Computed values

r2SCAN+rVV10 gives K2AuBi (Cmcm) an entropy of lattice vibrations at 50 K of 52.4 J/(mol K), an entropy of lattice vibrations at 100 K of 105.6 J/(mol K), an entropy of lattice vibrations at 200 K of 169.6 J/(mol K), an entropy of lattice vibrations at 298 K of 208.8 J/(mol K), an entropy of lattice vibrations at 600 K of 278.0 J/(mol K) and an entropy of lattice vibrations at 1000 K of 328.8 J/(mol K).
DFT-r2SCAN gives La4Rh7Ga6 (#229) an energy above the convex hull of 91 meV atom⁻¹, a cohesive energy Ec of 4.97 eV atom⁻¹, a N(EF) of 0.50 per eV per atom, a γ_band of 20.1 mJ/(mol K²) and a ρ of 8.73 g/cm^3.
r2SCAN+U gives Ca2FeGaO5 (#62) a Cv(50 K) of 22.5 J/(mol K), a Cv(100 K) of 73.8 J/(mol K), a Cv(200 K) of 144.0 J/(mol K), a Cv(298 K) of 178.2 J/(mol K), a Cv(600 K) of 210.6 J/(mol K) and a Cv(1000 K) of 219.6 J/(mol K).
DFT-r2SCAN predicts that Cs2Li3GaO4 (Ibam) has a Cv(50 K) of 48 J/(mol K), a Cv(100 K) of 93 J/(mol K), a Cv(200 K) of 163 J/(mol K), a Cv(298 K) of 200 J/(mol K), a Cv(600 K) of 235 J/(mol K) and a Cv(1000 K) of 244 J/(mol K).
r2SCAN+rVV10 predicts that amorphous C31N28Si24H17 at 2.571 g/cm³ (remark: a learned potential made the glass) has a vibrational entropy at 300 K of 0.995 k_B per atom and a zero-point energy of 156 meV atom⁻¹.
DFT-r2SCAN predicts that La3SbO4Cl4 (Pmm2) has a Cv(50 K) of 67 J/(mol K), a Cv(100 K) of 156 J/(mol K), a Cv(200 K) of 236 J/(mol K), a Cv(298 K) of 266 J/(mol K), a Cv(600 K) of 290 J/(mol K) and a Cv(1000 K) of 296 J/(mol K).
DFT-r2SCAN predicts that Cr2Pd9Sb (#123) has an energy above the convex hull of 19 meV atom⁻¹, a cohesive energy Ec of 4.10 eV atom⁻¹, a N(EF) of 0.94 per eV per atom, a γ_band of 26.6 mJ/(mol K²), a ρ of 10.74 g/cm^3 and a spin-orbit-corrected formation energy per atom of -0.228 eV atom⁻¹.
PBEsol+DMFT predicts that Ti2PdNi3Al2 (#156) (-2% uniaxial strain along [1-100]) has an electronic specific heat coefficient Cel/T of 17.984 mJ/(mol K²).
PBEsol+DMFT predicts that Heusler NbCo2Al (#225) (at 2 GPa) has an electronic specific heat coefficient Cel/T of 24.960 mJ/(mol K²).
DFT-r2SCAN gives Ti3Cu4Si6 (#139) an energy above the convex hull of 11 meV atom⁻¹, a cohesive energy Ec of 4.83 eV atom⁻¹, a N(EF) of 0.27 per eV per atom, a γ_band of 8.2 mJ/(mol K²) and a ρ of 5.38 g/cm^3.
DFT-r2SCAN gives Fe (R-3m) an energy above the convex hull of 145 meV atom⁻¹, a cohesive energy Ec of 4.52 eV atom⁻¹, a N(EF) of 0.92 per eV per atom, a γ_band of 2.16 mJ/(mol K²) and a ρ of 7.63 g/cm^3. Experimentally, Fe (Im-3m) has a cohesive energy of 4.29 eV per atom (298 K). Experimentally, Fe (phase not stated) has a Sommerfeld coefficient of 5 mJ/(mol K²) (1 to 20 K). Experimentally, Fe (α, Im-3m) has a density of 7.87 g/cm³.
PBEsol+DMFT gives HfVCN (#187) (on the lattice of HfNbCN) an electronic specific heat coefficient Cel/T of 2.064 mJ/(mol K²).
DFT-r2SCAN predicts that Mg4IrZn2 (#166) has an energy above the convex hull of 85 meV atom⁻¹, a cohesive energy Ec of 2.63 eV atom⁻¹, a N(EF) of 0.24 per eV per atom, a γ_band of 3.92 mJ/(mol K²), a ρ of 5.59 g/cm^3 and a spin-orbit-corrected formation energy per atom of -0.209 eV atom⁻¹.
DFT-r2SCAN predicts that Mn4Rh2As3 (#38) has an energy above the convex hull of 10 meV atom⁻¹, a cohesive energy Ec of 4.07 eV atom⁻¹, a N(EF) of 0.38 per eV per atom, a γ_band of 8.01 mJ/(mol K²) and a ρ of 7.89 g/cm^3.
DFT-r2SCAN gives SrRh2SnSb (P4/nmm) an energy above the convex hull of 0.0 meV atom⁻¹, a cohesive energy Ec of 4.45 eV atom⁻¹, a N(EF) of 0.72 per eV per atom, a γ_band of 8.45 mJ/(mol K²), a ρ of 8.06 g/cm^3 and a spin-orbit-corrected formation energy per atom of -0.744 eV atom⁻¹.
PBEsol+DMFT predicts that WMoRhAg (Pmmm) has an electronic specific heat coefficient Cel/T of 10.800 mJ/(mol K²).
DFT-r2SCAN predicts that CaBe2Ge2-type GdIr2Si2 has an energy above the convex hull of 32 meV atom⁻¹, a cohesive energy Ec of 6.64 eV atom⁻¹, a N(EF) of 0.41 per eV per atom, a γ_band of 4.85 mJ/(mol K²), a ρ of 11.87 g/cm^3 and a spin-orbit-corrected formation energy per atom of -1.112 eV atom⁻¹.
DFT-r2SCAN gives TaVMn2 (#51) an energy above the convex hull of 84 meV atom⁻¹, a cohesive energy Ec of 4.87 eV atom⁻¹, a N(EF) of 0.51 per eV per atom, a γ_band of 4.80 mJ/(mol K²), a ρ of 10.51 g/cm^3 and a spin-orbit-corrected formation energy per atom of -0.101 eV atom⁻¹.
DFT-r2SCAN gives Mn2Rh5CuB2 (#127) an energy above the convex hull of 0.0 meV atom⁻¹, a cohesive energy Ec of 5.42 eV atom⁻¹, a N(EF) of 0.41 per eV per atom, a γ_band of 9.6 mJ/(mol K²) and a ρ of 9.57 g/cm^3.
DFT-r2SCAN predicts that Li2CdSnS4 (#31) has an entropy of lattice vibrations at 50 K of 29.6 J/(mol K), an entropy of lattice vibrations at 100 K of 78.4 J/(mol K), an entropy of lattice vibrations at 200 K of 165.6 J/(mol K), an entropy of lattice vibrations at 298 K of 232.8 J/(mol K), an entropy of lattice vibrations at 600 K of 363.2 J/(mol K) and an entropy of lattice vibrations at 1000 K of 463.2 J/(mol K).
DFT-r2SCAN gives AgAl6 (#166) an energy above the convex hull of 8 meV atom⁻¹, a cohesive energy Ec of 3.49 eV atom⁻¹, a N(EF) of 0.31 per eV per atom, a γ_band of 5.18 mJ/(mol K²) and a ρ of 3.97 g/cm^3.
DFT-r2SCAN gives LaNi2As2 (P4/nmm) an energy above the convex hull of 10 meV atom⁻¹, a cohesive energy Ec of 4.72 eV atom⁻¹, a N(EF) of 0.38 per eV per atom, a γ_band of 4.50 mJ/(mol K²) and a ρ of 7.92 g/cm^3.
PBEsol+DMFT predicts that Ta4CoSi (I422) has an electronic specific heat coefficient Cel/T of 15.864 mJ/(mol K²).
DFT-r2SCAN gives cupric oxide (CuO) (#131) a coefficient of linear expansion at 300 K averaged over the three principal axes of 3.714 ppm/°C, a Grüneisen parameter at 300 K of 0.538, a Cp at 300 K of 41.36 J/(mol K) and an absolute entropy at 298.15 K of 44.80 J/(mol K). Measurements on CuO (C2/c) find a linear thermal expansion coefficient of 9.3 10⁻⁶/K (293 to 873 K) and a heat capacity of 42.2 J/(mol K) (298 K). Measurements on CuO (tenorite, C2/c) find a standard entropy of 42.63 J/(mol K) (298 K).